DFT results

r2SCAN+rVV10 with HSE06 band edges gives I-42d AgAlS2(101) on R3m GeTe(11-20) a VBO (AgAlS2 − GeTe) of -1.62 eV and a CBO (AgAlS2 − GeTe) of 0.87 eV.
r2SCAN+rVV10 predicts that Cs2MnTe3 [Cmcm] has a mean Bader effective charge QB of Cs of 0.76 e, a mean Bader effective charge QB of Mn of 0.91 e and a mean Bader effective charge QB of Te of -0.81 e.
r2SCAN shifted to the HSE06 gap predicts that La3OsO7 [Cmcm] has a refractive index na at 589 nm of 2.30, a n (E ∥ b, λ = 589 nm) of 2.27 and a nc(589 nm) of 2.53.
PET-OMat-S (machine-learned potential) predicts that a Sr atom occupying a Nb lattice site (SrNb) in D022 NbPd3 [I4/mmm] (1 in every 9 substituted) has a substitutional energy of 0.58 eV.
r2SCAN+U+rVV10 shifted to the HSE06 gap gives C4H6K2MoO11 [P21] a refractive index in the long-wavelength limit of 1.67, an ε∞ of 2.79, a real part of the complex refractive index at 589 nm of 1.70, an optical anisotropy Δn in the long-wavelength limit of 0.052, a birefringence value (Δn) at λ = 589 nm of 0.057 and a V-number of 36.
r2SCAN predicts that antipolar orthorhombic ZrO2 has a Zr root mean square displacement (1D RMSD) at 298 K of 0.054 angstrom and an O root mean square displacement (1D RMSD) at 298 K of 0.073 angstrom.
r2SCAN+U predicts that Sr2Mn(BO3)2 [R-3m] has a magnetic moment per atom of 0.00 μ_B/atom.
DD-r2SCANH gives BaZnTiSe4 [P4/nbm] a calculated VBM–CBM gap of 3.16 eV.
r2SCAN predicts that Sc4MgFe [F-43m] has an on-site magnetic moment m_Fe of 2.07 Bohr magnetons.
r2SCAN gives ScSbO3 [R3m] a Froehlich coupling parameter of the electron polaron of 1.53, a conduction-band polaron binding energy of 116 meV, a conduction-band polaron mass of 0.82 m_e and an effective LO phonon energy ħω_LO of 74 meV.
r2SCAN+rVV10 gives ScAs3Se6 [C2/m] a magnetic moment per atom of 0.00 μ_B/atom.
PET-OMat-S+D3(BJ) (machine-learned potential) predicts that GaAlPSb [P2/m] (remark: without LO-TO splitting) has a top zone-centre optical mode of 408 cm⁻¹.
r2SCAN gives Ca6N3HCl2 [P-3m1] a Bader volume averaged over Ca sites of 13.3 Å^3, a Bader volume averaged over N sites of 20.8 Å^3, a Bader volume averaged over H sites of 16.3 Å^3 and a Bader volume averaged over Cl sites of 28.3 Å^3.
r2SCAN gives ScHf2Pd4Si4 [Immm] a shortest Pd–Si distance of 2.40 angstrom, a shortest Hf–Si distance of 2.82 angstrom and a shortest Sc–Si distance of 2.84 angstrom.
r2SCAN predicts that SrInIrO6 [P-31c] has a B/G of 2.50, a longitudinal speed of sound of 4.66 km/s, a shear sound velocity of 2.38 km/s, a mean sound velocity vm of 2.67 km/s, a Debye characteristic temperature of 324 K and a minimum lattice thermal conductivity of 0.87 W/(m K).
HSE06 gives a Ga atom occupying a Ge lattice site (GaGe) (next to 6 Te) in Sn2Ge4SeTe5 [Pm] (1 in every 8 substituted) a calculated electronic gap between occupied and empty levels of 0.000 eV.
r2SCAN predicts that TiAu4 [I4/m] has a modulus of the Ti atomic spin moment with SO coupling of 0.53 Bohr magnetons.
r2SCAN+rVV10 predicts that AuGa5Te8 [P-42m] has a calculated VBM–CBM gap of 0.49 eV.
r2SCAN gives ScV2 [I4/mmm] a maximum spin moment within an atomic sphere of 1.50 Bohr magnetons.
r2SCAN predicts that LaCl2F [C2/c] has a ΔE(VB1–VB2) of 0.04 eV.
r2SCAN shifted to the HSE06 gap gives La5YN6 [C2/m] a calculated offset of the absorption onset above the band gap of 0.08 eV, a threshold energy for direct absorption of 10 per micrometer of 1.08 eV, a direct optical absorption coefficient α at λ = 589 nm of 17 per μm and a limiting efficiency of a 0.5-micrometre-thick solar cell based on the direct absorption spectrum of 25.6 %.
r2SCAN+rVV10 with HSE06 band edges predicts that Sb vacancy in Al4SbAs3 [P-43m] (in the growth that favours it most) (remark: further charges may be stable) has a ΔHf (EF = E_VBM + Eg/2) of 2.91 eV.
r2SCAN+U predicts that TiV(PO4)2 [C2/m] has a magnetic moment per atom of 0.00 μ_B/atom.
r2SCAN with HSE06 band edges predicts that a Ga vacancy (VGa) in Ga4AsP3 [P-43m] (remark: further charges may be stable) has a number of unpaired spins in charge state +3 of 0.00, a number of unpaired spins in charge state +1 of 0.00, a number of unpaired spins in charge state -2 of 1 and a number of unpaired spins in charge state -3 of 0.00.